Simulation summary

- rutile VO<sub>2</sub> in No. 136: GGA-PBEsol magnetic moment 0.99 μB/formula unit
- BaSrNiWO<sub>6</sub> in No. 216: r²SCAN+U magnetic moment 0.00 μB/formula unit
- SrIr<sub>4</sub>In<sub>2</sub>Ge<sub>4</sub> in No. 121: HSE06 magnetic moment 0.00 μB/formula unit
- Sn<sub>2</sub>P<sub>2</sub>Se<sub>6</sub> in No. 7: r²SCAN+rVV10 magnetic moment 0.00 μB/formula unit
- β-ZrNI: r²SCAN+rVV10 magnetic moment 0.00 μB/formula unit
- Ho<sub>2</sub>SeS<sub>2</sub> in No. 71: HSE06 (remark: 4f moments left out) magnetic moment 0.00 μB/formula unit
- La<sub>2</sub>O<sub>2</sub>Te in No. 139: r²SCANh magnetic moment 0.00 μB/formula unit
- Cs<sub>2</sub>SrSnO<sub>3</sub> in No. 11: r²SCAN magnetic moment 0.00 μB/formula unit
- Hf4Fe3Co in Pmmm: optPBE-vdW (remark: another spin order may be lower) magnetic moment 1.00 μB/formula unit
- Zr<sub>10</sub>CoPd<sub>10</sub>Pb<sub>9</sub>Bi in No. 25: r²SCAN (remark: the magnetic order is undecided) magnetic moment 1.79 μB/formula unit
- PtAu<sub>2</sub>O<sub>5</sub> in No. 2: r²SCAN (remark: the magnetic order is undecided) magnetic moment 0.10 μB/formula unit
- pyrite-type PtN<sub>2</sub>: r²SCAN magnetic moment 0.00 μB/formula unit
- Zr<sub>3</sub>Co<sub>2</sub>Au in No. 123: MS2 (remark: other calculations of this phase find no net moment) magnetic moment 2.53 μB/formula unit
- Mo2F7 in Cmcm: r²SCAN+U magnetic moment 1.00 μB/formula unit
- LaBiO<sub>2</sub>Se in No. 63: HSE06+D3 magnetic moment 0.00 μB/formula unit
- Lu3BiPd2N3 in P4/mmm: GGA-PBE magnetic moment 0.00 μB/formula unit
- BaNi<sub>2</sub>Sb<sub>2</sub> in No. 129: r²SCAN magnetic moment 0.00 μB/formula unit
- Y2AgInTe4 in R3m: r²SCAN+rVV10 magnetic moment 0.00 μB/formula unit
- tetragonal Heusler Rh<sub>2</sub>FeSn: LAK magnetic moment 4.23 μB/formula unit
- La<sub>3</sub>MnSb<sub>5</sub> in No. 193: HSE06 magnetic moment 3.67 μB/formula unit
- TiNbTe4 in P3m1: r²SCAN+rVV10 magnetic moment 1.0 μB/formula unit
- In<sub>2</sub>Ga<sub>4</sub>O<sub>9</sub> in No. 165: r²SCAN magnetic moment 0.00 μB/formula unit
- MnF<sub>2</sub>·H<sub>2</sub>O in No. 38: r²SCAN+U+rVV10 magnetic moment 0.00 μB/formula unit
- VCrIr<sub>3</sub>Co<sub>3</sub> in No. 187: GGA-PBEsol (remark: doubtful: two programs disagree under PBEsol) magnetic moment 0.24 μB/formula unit